monoclinic O3Tb2
functional: r2SCAN meta-GGA
B/G ratio: 2.29
vl: 5.34 km/s
speed of sound (transverse waves): 2.80 km/s
Debye velocity: 3.14 km/s
Debye temperature θD: 388 K
κph,min: 1.1 W m⁻¹ K⁻¹

Ge2MgPt2Sr [P-3m1]
functional: r2SCAN meta-GGA
modulus of rigidity (G): 37.5 GPa
Young modulus: 98.8 GPa
Poisson's ratio (μ): 0.32
density: 8.93 g/cc
bulk modulus: 85.9 GPa
elastic anisotropy (universal index): 0.78

wolframite-type MgMoO4 [P2/c], interstitial Ni
functional: the study of a defect (r²SCAN, against HSE06's band edges)
E_form (mid-gap Fermi level, growth conditions favoring the defect): -0.95 eV
midgap interstitial formation energy E_form relative to the elemental phase: -0.95 eV

ZnGaAl [Amm2]
functional: r2SCAN meta-GGA
calculated bandgap energy: 0.00 eV

Ag3LuO6(0001) surface [P3_121], slab: large
functional: the study of adsorption in HSE06 (starting from r²SCAN's structures)
OH adsorption energy (HSE06): 1.96 eV

Sb2TeSe2 (0001)/BaB2O4 (11-20) stack
functional: r²SCAN+rVV10
interfacial work of separation: 0.33 J m-2
shortest distance across the interface: 2.66 Å

Hf [Fm-3m]
functional: RPA@r²SCAN
energy relative to the R-3m phase: 49.49 meV/atom

BaCaMgSb2 [Cmc2_1]
functional: r²SCAN+rVV10 and r²SCAN
remark: signs depend on the cell's orientation
e15: 0.08 C/m2
e24: 0.21 C/m2
e31: -0.09 C/m2
e32: 0.41 C/m2
e33: -0.23 C/m2

AlFeMnW [F-43m]
functional: r2SCAN meta-GGA
bulk modulus B0: 266 GPa

CZnZr3 [Cmcm]
functional: r2SCAN meta-GGA
elastic stiffness constant C11: 259 GPa
elastic stiffness constant C12: 86.7 GPa
elastic stiffness constant C13: 69.6 GPa
elastic stiffness constant C22: 181 GPa
elastic stiffness constant C23: 83.8 GPa
elastic stiffness constant C33: 261 GPa

ordered GeSe0.5S0.5 [P2_1/m], at T = 600 K
functional: r²SCAN+rVV10
κ-weighted median phonon group velocity for transport along the least conductive direction: 1.3 km/s
median lifetime of heat-carrying phonons along the direction of lowest thermal conductivity: 16 ps

Br4Cs2InK [P2/m]
functional: HSE06 hybrid DFT
calculated max. energy gap near EF: 3.667 eV
calculated ε(lowest unoccupied) − ε(highest occupied): 3.667 eV

CaO6Pt3 [Cmmm], holes
functional: r²SCAN+SOC
remark: The undoped crystal's own electrons and holes change the coefficient by 10 μV/K or more up to 10¹⁸ per cm³ at 300 K, up to 10²⁰ at 600 K and up to 10²⁰ at 900 K, and the second set's often at heavier doping and lower temperature too. Those values hang on the gap, and on giving electrons and holes the same relaxation time. r2SCAN usually makes a gap too narrow. HSE06 gives these bands a gap of 1.02 eV
(PF/τ)_max (300 K): 36 ×10¹⁰ W/(m K² s)
(PF/τ)_max (600 K): 52 ×10¹⁰ W/(m K² s)
(PF/τ)_max (900 K): 58 ×10¹⁰ W/(m K² s)

CoRh4Y5 [P4/mmm]
functional: r2SCAN meta-GGA
magnetic moment on the cobalt atom: 1.48 μB

Cu3Pt3Se8 [R-3m]
functional: HSE06 hybrid DFT
largest unsigned sphere-projected magnetic moment among copper sites: 0.23 μB

HfH2 (112) contact to GeAsSe (001)
functional: r²SCAN+rVV10 with HSE06 band edges
remark: this method failed a lab check: a barrier's change between two metals on one substrate
barrier height ΦBn: 1.03 eV
barrier height ΦBp: 1.25 eV